r²SCAN+rVV10 run on C2/m Ga₂O₃(100)/Pnnm FeSe₂(101) interface finished: ideal work of separation = 0.442 J m-2, shortest nearest-neighbor distance across the interface = 2.91 Å, interface dipole potential step ΔV = 0.516 eV
r²SCAN+rVV10 run on P63/mmc La(0001) on I41/a CaMoO4(112) (remark: this method failed a lab check: work of separation) finished: ideal work of separation = 2.26 J m-2
r²SCAN+rVV10 run on Fm-3m TiN(100) on I-42d CdSiAs2(101) (remark: this method failed a lab check: work of separation) finished: ideal work of separation = 0.45 J m-2
r²SCAN+rVV10 run on F4̄3m TiCoSb(110)/Fm3̄m GeTe(110) interface finished: ideal work of separation = 2.03 J m-2, shortest nearest-neighbor distance across the interface = 2.46 Å, interface dipole potential step ΔV = -0.52 eV
r²SCAN+rVV10 run on film of Ru(0001) on CaO(001) (remark: this method failed a lab check: a work of adhesion's change between two substrates) finished: ideal work of separation = 1.05 J m-2, work of adhesion (lesser of the work of separation and twice the metal surface energy) = 1.05 J m-2, equilibrium contact angle = 132 deg
r²SCAN+rVV10 run on Im3̄m Cr(110)/I4̄2d ZnSnP₂(110) interface (remark: this method failed a lab check: work of separation) finished: ideal work of separation = 3.03 J m-2
r²SCAN+rVV10 run on Fm-3m CoSi2(110) on F-43m SiGe(110) (remark: this method failed a lab check: work of separation) finished: ideal work of separation = 2.87 J m-2
r²SCAN+rVV10 run on Pm3̄m SrHg(100)/Fm3̄m NaCl(100) interface (remark: this method failed a lab check: work of separation) finished: ideal work of separation = 0.444 J m-2
r²SCAN+rVV10 run on Pnma YAlO3(100) on Cmcm NaAlF4(010) finished: ideal work of separation = 0.80 J m-2, shortest nearest-neighbor distance across the interface = 2.20 Å, interface dipole potential step ΔV = 1.56 eV
r²SCAN+rVV10 run on 4H SiC(101̄0)/Cmcm CaSO₄(001) interface finished: ideal work of separation = 0.90 J m-2, shortest nearest-neighbor distance across the interface = 1.83 Å, interface dipole potential step ΔV = 1.26 eV
r²SCAN+rVV10 run on P6₂22 NbSi₂(101̄0)/Pnma Na₂S₅(110) interface (remark: this method failed a lab check: work of separation) finished: ideal work of separation = 1.97 J m-2
r²SCAN+rVV10 run on film of Ga(010) on C54-type TiSi₂(010) finished: ideal work of separation = 2.05 J m-2, work of adhesion (lesser of the work of separation and twice the metal surface energy) = 2.05 J m-2, metal–substrate distance = 1.49 Å
r²SCAN+rVV10 run on Pnma PtSi(011)/P6₃mc InN(101̄0) interface (remark: this method failed a lab check: work of separation) finished: ideal work of separation = 2.96 J m-2
r²SCAN+rVV10 run on Pnma SrSnO₃(010)/I4/mmm Ba₂ZrO₄(001) interface finished: ideal work of separation = 3.13 J m-2, shortest nearest-neighbor distance across the interface = 2.04 Å, interface dipole potential step ΔV = 2.04 eV
r²SCAN+rVV10 run on Cmce CoGe₂(201)/R3̄m Cs₂O(101̄4) interface (remark: this method failed a lab check: work of separation) finished: ideal work of separation = 0.96 J m-2
r²SCAN+rVV10 run on Pnma IrSi(101)/Pmc2₁ AlInN₂(010) [wurtzite (10-10)] interface (remark: this method failed a lab check: work of separation) finished: ideal work of separation = 2.40 J m-2